DFT results

| crystal | symmetry | method | remark | result |
|---|---|---|---|---|
| MgSc2MoO6 | P1 | r2SCAN+U | - | TN 10 K; mean-field critical temperature 14 K; Curie–Weiss θ -5.4 K; energy span of the magnon dispersion 4.8 meV; maximum spin-wave velocity 1.9 km s⁻¹; slowest spin-wave velocity vsw 0.84 km s⁻¹ |
| V2GeN | P63/mmc | r2SCAN meta-GGA | The state that began with all its spins parallel has moments of quite other sizes, and lies 45 meV per spin above this order in r2SCAN, which is far less than in the model. So its spins don't follow the model, and none of these values can be relied on | TN 374 K; mean-field critical temperature 645 K; Curie–Weiss θ -664 K; energy span of the magnon dispersion 425 meV; maximum spin-wave velocity 110 km s⁻¹ |
| AgRuF5 | C2/c | r2SCAN meta-GGA | - | TN 20 K; mean-field critical temperature 93 K; Curie–Weiss θ -98 K |
| CoGa2Se4 | I-4 | r2SCAN meta-GGA | - | TN 19 K; mean-field critical temperature 41 K; Curie–Weiss θ -65 K |